First-principles data

compound, symmetry, system, functional, cell volume per atom [Å^3/atom]
Pb2Sn6Se7S, Cm, +2% biaxial strain in the (010) plane, rev-vdW-DF2, 27.8